compound & symmetry & case & method & result \\
\hline
ThAlCsS4 & P21/m & - & r2SCAN+rVV10 & E_hull 40 meV per atom; energy of cohesion 5.16 eV per atom; volumetric mass density 4.44 g/cm³; heat of formation with spin-orbit effects included -1.850 eV per atom \\
post-aragonite BaCO3 & - & electron transport & HSE06 + SOC & S at carrier concentration 1e+18 cm⁻³ and T = 900 K -859 μV K⁻¹; S at carrier concentration 1e+19 cm⁻³ and T = 900 K -660 μV K⁻¹; S at carrier concentration 1e+20 cm⁻³ and T = 900 K -462 μV K⁻¹; S at carrier concentration 1e+21 cm⁻³ and T = 900 K -264 μV K⁻¹ \\